First-principles data

Cu in Fm-3m was studied in PW91, where its unit cell volume equals 48.14 Å³, its number of atoms in the cell equals 4 and its volume per atom equals 12.04 Å³.
La5ScO9 in R3 was studied in WC, where its unit-cell volume (hexagonal axes, 45 atoms) equals 702.0 Å³.
rhombohedral PbCd₃S₂Se₂ in R3m was studied in r2SCAN, where its volume of the unit cell (hexagonal axes) equals 702.6 Å³, its number of formula units Z equals 3 and its volume per atom equals 29.27 Å³.
cubic CaTaFe₄ in F-43m was studied in MACE-MPA-0 (machine-learned potential), where its unit-cell volume (24 atoms) equals 350.3 Å³.
CuNi7S16 in P-1 was studied in HSE06, where its cell volume V equals 380.4 Å³ and its number of atoms in the cell equals 24.
Within r²SCAN+rVV10, Cs2Pd2Au in R-3m is found to have a conventional cell volume (hexagonal axes, 15 atoms) of 599.4 Å³.
Fr2CaSnCl6 in Fm-3m was studied in r²SCAN+rVV10, where its cell volume (Z = 4) equals 1315 Å³ and its volume per atom equals 32.88 Å³.
tetragonal MgAgZn₂ in P4/mmm was studied in SevenNet-0 (machine-learned potential), where its unit cell volume (Z = 1) equals 66.72 Å³.
Within r2SCAN, rhombohedral Sr₆Cr₉O₂S₂₂ in R-3 is found to have a cell volume V (hexagonal axes) of 2420 Å³ and a number of formula units Z of 3.
Within r²SCAN+rVV10, tetragonal K₂GeSiSe₄ in I-42m is found to have a unit cell volume of 428.3 Å³ and a number of atoms in the cell of 16.
Within r²SCAN+U, tetragonal Ba₂BiCoO₆ in I4/mmm is found to have a unit cell volume (Z = 2) of 282.6 Å³.
Within revPBE+D3, monoclinic Gd(NO₃)(OH)₂ in P2₁ is found to have a unit cell volume of 184.0 Å³ and a number of formula units Z of 2.